Calculated properties

Within r²SCAN, Fe2AlGe (Fm-3m) is found to have an average Bader volume of Fe of 13.9 Å3, an average Bader volume of Al of 5.1 Å3 and an average Bader volume of Ge of 14.0 Å3. C18H14N4 (P-1) was studied in r2SCAN+rVV10, where its average Bader volume of C equals 9.5 Å3, its average Bader volume of H equals 6.1 Å3 and its average Bader volume of N equals 16.7 Å3. RuScLa (P4/nmm) was studied in r²SCAN, where its average Bader volume of La equals 24.8 Å3, its average Bader volume of Sc equals 12.6 Å3 and its average Bader volume of Ru equals 32.9 Å3. Mn7AgO12 (Im-3) was studied in r2SCAN+U, where its average Bader volume of Ag equals 15.1 Å3, its average Bader volume of Mn equals 7.7 Å3 and its average Bader volume of O equals 10.8 Å3. Ru6Gd4O19 (I23) was studied in r²SCAN, where its average Bader volume of Gd equals 14.6 Å3, its average Bader volume of Ru equals 9.7 Å3 and its average Bader volume of O equals 11.7 Å3. Ga10Ba3GeO20 (C2/m) was studied in r²SCAN, where its average Bader volume of Ba equals 24.4 Å3, its average Bader volume of Ga equals 8.4 Å3, its average Bader volume of Ge equals 6.1 Å3 and its average Bader volume of O equals 14.4 Å3. InCu4P10 (R3m) was studied in r²SCAN, where its average Bader volume of Cu equals 15.5 Å3, its average Bader volume of In equals 22.1 Å3 and its average Bader volume of P equals 18.8 Å3. Within r²SCAN, BiPd4Sr2As3 (P-4m2) is found to have an average Bader volume of Sr of 18.8 Å3, an average Bader volume of Pd of 21.0 Å3, an average Bader volume of Bi of 25.2 Å3 and an average Bader volume of As of 22.1 Å3. Zn4AgPd3La2 (P-4m2) was studied in r²SCAN, where its average Bader volume of La equals 22.7 Å3, its average Bader volume of Pd equals 22.7 Å3, its average Bader volume of Ag equals 20.7 Å3 and its average Bader volume of Zn equals 15.7 Å3. TlRb3Te2O8 (P-3m1) was studied in r²SCAN, where its average Bader volume of Rb equals 27.4 Å3, its average Bader volume of Tl equals 26.8 Å3, its average Bader volume of Te equals 13.2 Å3 and its average Bader volume of O equals 19.7 Å3. Within r²SCAN, Sr3Ba2Ge3Si4 (P-62m) is found to have an average Bader volume of Ba of 30.1 Å3, an average Bader volume of Sr of 20.3 Å3, an average Bader volume of Ge of 33.9 Å3 and an average Bader volume of Si of 25.9 Å3. Pt3Ni2Ti4 (C2/m) was studied in r²SCAN, where its average Bader volume of Ti equals 9.7 Å3, its average Bader volume of Ni equals 13.9 Å3 and its average Bader volume of Pt equals 21.1 Å3. La2PH3 (P-3m1) was studied in r²SCAN, where its average Bader volume of La equals 20.8 Å3, its average Bader volume of P equals 29.7 Å3 and its average Bader volume of H equals 9.0 Å3. Within r²SCAN, UNa3S4 (Cmmm) is found to have an average Bader volume of Na of 9.3 Å3, an average Bader volume of U of 18.6 Å3 and an average Bader volume of S of 33.7 Å3. Within r²SCAN, NaH2PO4 (P21/c) is found to have an average Bader volume of Na of 8.8 Å3, an average Bader volume of H of 1.3 Å3, an average Bader volume of P of 2.9 Å3 and an average Bader volume of O of 17.2 Å3. Sn3Ag2Se8 (C2/m) was studied in r2SCAN+rVV10, where its average Bader volume of Ag equals 19.9 Å3, its average Bader volume of Sn equals 17.1 Å3 and its average Bader volume of Se equals 30.3 Å3. MnAgF5 (C2/c) was studied in r2SCAN+U, where its average Bader volume of Ag equals 17.3 Å3, its average Bader volume of Mn equals 6.7 Å3 and its average Bader volume of F equals 14.7 Å3. Within r2SCAN+rVV10, TiAg3RbSe4 (P-43m) is found to have an average Bader volume of Rb of 30.4 Å3, an average Bader volume of Ag of 26.0 Å3, an average Bader volume of Ti of 10.7 Å3 and an average Bader volume of Se of 35.8 Å3. Within r²SCAN, Au3GaAl2 (P21/m) is found to have an average Bader volume of Au of 25.1 Å3, an average Bader volume of Ga of 14.0 Å3 and an average Bader volume of Al of 7.0 Å3. Within r²SCAN, Ni6Zr2Si (C2/m) is found to have an average Bader volume of Zr of 12.8 Å3, an average Bader volume of Ni of 12.7 Å3 and an average Bader volume of Si of 12.7 Å3. Within r²SCAN, CoPdPt3 (C2/m) is found to have an average Bader volume of Co of 10.3 Å3, an average Bader volume of Pd of 14.6 Å3 and an average Bader volume of Pt of 16.0 Å3. Ta2TiSi (Cmcm) was studied in r²SCAN, where its average Bader volume of Ti equals 11.4 Å3, its average Bader volume of Ta equals 18.6 Å3 and its average Bader volume of Si equals 18.7 Å3. SrMnAl4 (Pmma) was studied in r²SCAN, where its average Bader volume of Sr equals 19.5 Å3, its average Bader volume of Mn equals 27.6 Å3 and its average Bader volume of Al equals 17.9 Å3. TiZrMg (P4/nmm) was studied in r²SCAN, where its average Bader volume of Mg equals 16.4 Å3, its average Bader volume of Zr equals 29.1 Å3 and its average Bader volume of Ti equals 16.9 Å3.